First-principles data

Mg3NiPt2 [Cmmm] | r2SCAN | resistivity times mean free path along worst axis 15.4 ×10⁻¹⁶ Ω m²
Mn2NiPt9 [P4/mmm] | r2SCAN | resistivity times mean free path along worst axis 11.6 ×10⁻¹⁶ Ω m² | spin polarisation of current 34 %